DFT results

orthorhombic scandium vanadium oxide ScVO4 in Cmcm
functional: MS0
E − E(I41/amd): 8.74 meV/atom